rhombohedral Au<sub>3</sub>NbSeTe<sub>3</sub> (R3m, #160) by optB88-vdW → volume of the unit cell (hexagonal axes, 24 atoms) 735.5 Å³, volume per atom 30.65 Å³
rhombohedral K<sub>4</sub>PbP<sub>2</sub> (R-3m, #166) by r²SCAN+SOC → conventional cell volume (hexagonal axes, Z = 3) 789.9 Å³
orthorhombic Sc<sub>2</sub>Pd<sub>2</sub>AgAu (Amm2, #38) by DFT-r2SCAN → unit cell volume 211.1 Å³, number of formula units Z 2
orthorhombic Sc<sub>5</sub>Pd<sub>2</sub>Ga<sub>5</sub> (Immm, #71) by DFT-r2SCAN → unit cell volume (24 atoms) 440.2 Å³
monoclinic WAlO<sub>4</sub> (Cm, #8) by DFT-r2SCAN → volume of the unit cell (Z = 8) 488.3 Å³
tetragonal YRhCuSi<sub>2</sub> (I-4m2, #119) by MS2 → conventional cell volume 159.2 Å³, number of formula units Z 2, volume per atom 15.92 Å³
CsFeMoO5 (P212121) by DFT-r2SCAN → cell volume V (Z = 4) 710.1 Å³
monoclinic LiSePS (Pm, #6) by DFT-r2SCAN → conventional cell volume (Z = 1) 77.58 Å³, volume per atom 19.40 Å³
rhombohedral AlScIn<sub>2</sub>N<sub>4</sub> (R-3m, #166) by DFT-PBEsol → cell volume (hexagonal axes) 268.4 Å³, number of formula units Z 3, volume per atom 11.18 Å³
rhombohedral In<sub>3</sub>AlN<sub>4</sub> (R3m, #160) by LDA+SOC → volume of the unit cell (hexagonal axes) 331.6 Å³, number of formula units Z 3, volume per atom 13.82 Å³
LaPtAsO6 (P312) by DFT (LDA) → cell volume 112.9 Å³, number of atoms in the cell 9
MgPd8Sn2 (Immm) by DFT-r2SCAN → volume of the conventional unit cell 362.8 Å³, number of formula units Z 2, volume per atom 16.49 Å³